Crystal & Space group & experimental value & Functional & Result \\
\hline
Ta4W3Pd & Pmmm & - & r²SCAN & shear modulus 90.0 GPa; E-modulus 241 GPa; Poisson's coefficient ν 0.34; theoretical density 17.1 g/cm^3; K 248 GPa; A^U 0.07 \\
InBiBa₂S₅ & Cmc2₁, no. 36 & density = 5.118 g/cm³ (single crystal, 293 K, X-ray density, single-crystal X-ray diffraction) & r2SCAN+rVV10 & shear modulus 23.4 GPa; E-modulus 60.0 GPa; Poisson's coefficient ν 0.28; theoretical density 5.15 g/cm^3; K 45.3 GPa; A^U 0.64 \\
Fe3Ir2 & C2/m & - & r²SCAN & shear modulus 105 GPa; E-modulus 273 GPa \\
AlW₂V₅ & I4/mmm, no. 139 & - & r²SCAN & shear modulus 92.5 GPa; E-modulus 243 GPa; Poisson's coefficient ν 0.31; theoretical density 9.58 g/cm^3; K 218 GPa; A^U 0.04 \\